Computed values

[r²SCAN] BaLaNi2Ge4 [Amm2]: reflectivity at 450 nm = 41 %, reflectivity at 550 nm = 43 %, reflectivity at 633 nm = 42 %, reflectivity at 650 nm = 42 %
[r²SCAN] InAlO3 [P63/mmc], (10-10) surface: surface semilocal EA = 3.16 eV, surface ionisation potential from a semi-local functional = 6.25 eV
[r²SCAN] Y2Cr2Ge2C [C2/m, no. 12]: V/N = 17.4 Å³/atom
[PBEsol+SOC] Nd2MnO4 [I4/mmm], on the lattice of Nd2CuO4 (remark: doubtful: the average over energy may be far from the value at the Fermi level itself, and can even change the other way): density of electronic states g(E) within roughly 0.2 eV on either side of the Fermi level = 1.638 states/eV per atom